Calculated properties

[rSCAN] Rb2TlFeO4 (I-4) (remark: not the ground state): total magnetic moment = 5.00 μB per formula unit
[hybrid DFT (HSE06)] TlTaO3 (C2/m): total magnetic moment = 0.00 μB per formula unit
[DFT (PBE)] tetragonal TmOI (thulium oxide iodide) (P4/nmm, tetragonal) (remark: 4f moments left out): total magnetic moment = 0.00 μB per formula unit
[DFT (r2SCAN)] LiSrP (P63/mmc): total magnetic moment = 0.00 μB per formula unit
[DFT (r2SCAN)] trigonal V2CrOs2Si (P-3m1, trigonal): total magnetic moment = 0.14 μB per formula unit
[rev-vdW-DF2] rhombohedral Sb8Se3 (R-3m, rhombohedral): total magnetic moment = 0.00 μB per formula unit
[HSE06+D3] tetragonal GaHF2 (I4mm, tetragonal): total magnetic moment = 0.00 μB per formula unit
[r²SCAN+U+rVV10] orthorhombic CrOCl (chromium(III) oxide chloride) (Pmmn, orthorhombic) (remark: the magnetic order is undecided): total magnetic moment = 3.0 μB per formula unit
[DFT (r2SCAN)] tetragonal K2CdO2 (I4/mmm, tetragonal): total magnetic moment = 0.00 μB per formula unit
[rev-vdW-DF2] V2Ti2S5Se3 (Pm) (remark: another spin order may be lower): total magnetic moment = 1.23 μB per formula unit
[DFT (r2SCAN)] tetragonal TiAg2 (I4/mmm, tetragonal) (remark: another spin order may be lower): total magnetic moment = 0.72 μB per formula unit
[r²SCAN+rVV10] tetragonal Ga4SnSb2Te (I-4, tetragonal): total magnetic moment = 0.00 μB per formula unit
[DFT (PBE)] Mn3BeAlSi4 (Fdd2): total magnetic moment = 0.00 μB per formula unit
[r²SCAN+rVV10] tetragonal EuSnP (P4/nmm, tetragonal): total magnetic moment = 6.71 μB per formula unit
[DFT (r2SCAN)] Ag6IrF12 (R-3): total magnetic moment = 3.00 μB per formula unit
[r²SCAN+U] rhombohedral CdMn2SnO6 (R3, rhombohedral): total magnetic moment = 8.0 μB per formula unit
[DFT (r2SCAN)] PdH (R3m): total magnetic moment = 0.00 μB per formula unit
[DFT (r2SCAN)] tetragonal Fe5Ni3 (P4/mmm, tetragonal): total magnetic moment = 16.1 μB per formula unit
[r²SCAN+U] Sr3VSi2O8 (P-3m1): total magnetic moment = 0.00 μB per formula unit
[r²SCAN+rVV10] tetragonal MnNi3P (P4/nmm, tetragonal): total magnetic moment = 0.00 μB per formula unit
[DFT (r2SCAN)] Tl4MoS4 (P-43m) (remark: doubtful; another spin order may be lower): total magnetic moment = 2.00 μB per formula unit
[MS2] CoCuAl2 (P4/mmm) (remark: other calculations of this phase find no net moment): total magnetic moment = 0.65 μB per formula unit
[DFT (PBE)] Ag3PO4 (P-43n): total magnetic moment = 0.00 μB per formula unit
[DFT (r2SCAN)] BiN (P63/mmc): total magnetic moment = 0.00 μB per formula unit